Calculated properties

At the r2SCAN level, MgBeSiS4 (space group I-4, No. 82) shows a TDDFT reflectance at 58.4 nm of 9.9 %, a TDDFT reflectance at 30.4 nm of 0.21 %, a 1/α at 58.4 nm (TDDFT) of 20.1 nm, a 1/α at 30.4 nm (TDDFT) of 356.4 nm and a ratio of the absorption depth at 30.4 nm to that at 58.4 nm of 17.8. At the r2SCAN level, Tc6RuPt (space group P-6m2, No. 187) shows a TDDFT reflectance at 58.4 nm of 35.5 %, a TDDFT reflectance at 30.4 nm of 0.56 %, a 1/α at 58.4 nm (TDDFT) of 4.0 nm and a 1/α at 30.4 nm (TDDFT) of 16.2 nm.